Calculations on cubic ZnS(110)/cubic SiGe(110) with r2SCAN+rVV10 yield a work of separation of 1.87 J m-2, a minimum atom–atom separation across the interface of 2.25 Å and an interface dipole Δ of -0.39 eV.